Simulation summary

DFT-PBE gives rhombohedral bismuth orthovanadate [R3] a density of 3.53 g/cm³, a decomposition energy (negative if stable) of 132 meV per atom and an E_coh per atom of 5.25 eV atom⁻¹. Experiment gives BiVO4 (pucherite, Pbcn) a density of 6.57 g/cm³.

DFT-PBE gives Mg substituting for Zn in wurtzite ZnTe [P63mc] (under +0.8% of biaxial strain in the (0001) plane, 1 in 18) (remark: doubtful) a substitution energy of -0.8 eV.

DFT-PBEsol predicts that tetragonal OsHgZn₂ [I4/mmm] has a density of 14.50 g/cm³ and a density of states at the Fermi level of 0.39 per eV per atom.

r²SCAN+rVV10 gives triclinic Ag₂ScInF₁₂ [P1̄] an average volume per atom of 14 Å³/atom.

PBE+D3(BJ) predicts that an atomically thin sheet of hexagonal ordered AlSe₀.₅S₀.₅ [P6₃mc] (2-layer) has a cleavage energy of 0.3 J m-2.

DFT-PBEsol gives cubic BaRhP [P2₁3] a direction-averaged CLTE (PBEsol, full QHA, T = 300 K) of 8.7 ppm/°C and a proportion of the expansion from γ > 0 modes offset by γ < 0 modes at room temperature in PBEsol of 0.0 %.

DFT-r2SCAN gives orthorhombic Li₄CuZnO₄ [Pmm2] a theoretical bandgap energy of 1.0 eV.

PET-OMAD-S (machine-learned potential) gives rhombohedral Ba₂PI [R3̄m] a formation energy from the elements of -1.5 eV atom⁻¹.